DFT results

RbCdScTe3 (rubidium cadmium scandium telluride) (R3m) by r2SCAN -> static permittivity 12.8
Mg1 O3 Si1 (R-3c) by PBEsol -> mean electron mass 0.36 electron masses
chalcopyrite LiGaTe2 by LDA -> mean electron mass 0.47 electron masses
NdAuAs2 (neodymium gold arsenide) (I-4m2) by r2SCAN+rVV10 -> density 8.80 g/cm³, energy above competing phases 113 meV/atom, states at Fermi level 0.27 per eV per atom